- monoclinic SrNb$_{2}$V$_{2}$O$_{11}$ (No. 8), mobile electrons: r2SCAN + spin-orbit coupling highest power factor over relaxation time (300 K) 9.3 ×10¹⁰ W/(m K² s), highest power factor over relaxation time (600 K) 28 ×10¹⁰ W/(m K² s), highest power factor over relaxation time (900 K) 40 ×10¹⁰ W/(m K² s)
- monoclinic Ca$_{2}$TiNbO$_{6}$ (No. 11): r2SCAN+U net moment 0.00 μB per atom
- orthorhombic Y$_{2}$AsO (No. 59): DFT-r2SCAN absorption of a small sphere in water (400 to 700 nm) 10 μm²/μm³, absorption of a small sphere in water (700 to 1350 nm) 8.4 μm²/μm³
- FeSi-type PtAl, biaxial ε$_{∥}$ = -0.8%, (111) plane: DFT-r2SCAN lattice constant a 4.865 Å, density 12.81 g/cm³, mean distance to the nearest neighbour 2.591 Å, shortest distance from Al to its first shell of neighbours 2.588 Å, longest distance from Al to its first shell of neighbours 2.641 Å, strain normal to the (111) plane 0.777 % [experiment: unstrained PtAl (cubic, P213): a = 4.85 Å; unstrained PtAl (P213): density = 12.8 g/cm³ (X-ray)]
- delafossite copper gallium oxide (No. 166), native gallium interstitial, defect formation energy minimized over growth conditions: r2SCAN with HSE06 band edges (remark: further charges may be stable) formation energy with Fermi level at valence band top (charge +3) 2.99 eV, formation energy with Fermi level at valence band top (charge +2) 3.11 eV, formation energy with Fermi level at valence band top (charge +1) 3.91 eV
- Y2Rh6Si (Fm-3m): DFT-r2SCAN shear modulus 53.8 GPa, Young's modulus 146 GPa, Poisson ratio 0.36, density 9.26 g/cm³, hydrostatic bulk modulus 176 GPa, universal anisotropy index 0.30
- CuHg2AlSe4 (I-4), electrons: HSE06 + spin-orbit coupling Seebeck coefficient at 900 K (doping 1e+18 per cm³) -337 μV/K, Seebeck coefficient at 900 K (doping 1e+19 per cm³) -165 μV/K
- orthorhombic GaOF (No. 59): r2SCAN+rVV10 energy above hull 64 meV/atom, cohesive energy 4.69 eV/atom, density 5.46 g/cm³